DFT results

NiPdO3 [Imm2]
functional: r2SCAN+U
average QTAIM atomic volume of Ni: 8.6 Å3
average QTAIM atomic volume of Pd: 11.2 Å3
average QTAIM atomic volume of O: 11.7 Å3

C$_{12}$H$_{12}$ErNaO$_{12}$ [#20]
functional: r2SCAN+rVV10
average QTAIM atomic volume of Na: 8.6 Å3
average QTAIM atomic volume of Er: 12.0 Å3
average QTAIM atomic volume of H: 4.0 Å3
average QTAIM atomic volume of C: 8.3 Å3
average QTAIM atomic volume of O: 16.3 Å3

Pd5InSe [P4/mmm]
functional: r2SCAN
average QTAIM atomic volume of Pd: 16.9 Å3
average QTAIM atomic volume of In: 14.7 Å3
average QTAIM atomic volume of Se: 16.6 Å3

Y$_6$Fe$_2$Sb [#71]
functional: r2SCAN
average QTAIM atomic volume of Y: 22.3 Å3
average QTAIM atomic volume of Fe: 29.2 Å3
average QTAIM atomic volume of Sb: 46.0 Å3

Sr2CuHfS5 [Cmc21]
functional: r2SCAN
average QTAIM atomic volume of Sr: 18.2 Å3
average QTAIM atomic volume of Cu: 12.9 Å3
average QTAIM atomic volume of Hf: 12.4 Å3
average QTAIM atomic volume of S: 27.7 Å3

Co$_3$(PO$_4$)$_4$ [#14]
functional: r2SCAN+U
average QTAIM atomic volume of Co: 8.0 Å3
average QTAIM atomic volume of P: 2.8 Å3
average QTAIM atomic volume of O: 15.4 Å3

Ti3SnN2 [P63/mmc]
functional: r2SCAN
average QTAIM atomic volume of Ti: 9.3 Å3
average QTAIM atomic volume of Sn: 24.5 Å3
average QTAIM atomic volume of N: 11.7 Å3

RaNiAtO$_6$ [#5]
functional: r2SCAN+U
average QTAIM atomic volume of Ra: 30.1 Å3
average QTAIM atomic volume of Ni: 7.7 Å3
average QTAIM atomic volume of At: 11.7 Å3
average QTAIM atomic volume of O: 15.6 Å3

Ti$_3$ICl$_7$ [#8]
functional: r2SCAN+U+rVV10
average QTAIM atomic volume of Ti: 10.3 Å3
average QTAIM atomic volume of I: 39.3 Å3
average QTAIM atomic volume of Cl: 30.1 Å3

CsRbSe [#62]
functional: r2SCAN+rVV10
average QTAIM atomic volume of Cs: 41.5 Å3
average QTAIM atomic volume of Rb: 29.3 Å3
average QTAIM atomic volume of Se: 49.5 Å3

Ag$_2$In$_8$Sn [#2]
functional: r2SCAN
average QTAIM atomic volume of Ag: 21.1 Å3
average QTAIM atomic volume of In: 25.6 Å3
average QTAIM atomic volume of Sn: 29.4 Å3

Ti3WIr2 [Cmmm]
functional: r2SCAN
average QTAIM atomic volume of Ti: 9.1 Å3
average QTAIM atomic volume of W: 19.6 Å3
average QTAIM atomic volume of Ir: 21.7 Å3

Fr$_3$AuPo [#176]
functional: r2SCAN+rVV10
average QTAIM atomic volume of Fr: 48.4 Å3
average QTAIM atomic volume of Au: 38.1 Å3
average QTAIM atomic volume of Po: 65.4 Å3

NiSiSe$_3$ [#12]
functional: r2SCAN+rVV10
average QTAIM atomic volume of Ni: 14.1 Å3
average QTAIM atomic volume of Si: 8.6 Å3
average QTAIM atomic volume of Se: 30.3 Å3

N$_2$H$_9$InP$_2$O$_8$ [#43]
functional: r2SCAN
average QTAIM atomic volume of N: 15.6 Å3
average QTAIM atomic volume of H: 2.2 Å3
average QTAIM atomic volume of In: 11.3 Å3
average QTAIM atomic volume of P: 2.8 Å3
average QTAIM atomic volume of O: 16.0 Å3

Cs2HgPu3O12 [P-1]
functional: r2SCAN+U
average QTAIM atomic volume of Cs: 38.6 Å3
average QTAIM atomic volume of Hg: 20.1 Å3
average QTAIM atomic volume of Pu: 13.6 Å3
average QTAIM atomic volume of O: 15.8 Å3